Cs<sub>2</sub>PbCl<sub>2</sub>F<sub>2</sub> (I4/mmm, no. 139)
functional: r2SCAN+rVV10
energy above hull: 29 meV/atom
cohesive energy: 3.71 eV/atom
density: 4.77 g/cm³
formation energy with spin-orbit coupling: -2.371 eV/atom

CaPbTe2 (P4/mmm)
functional: B3PW91
computed band gap: 1.9 eV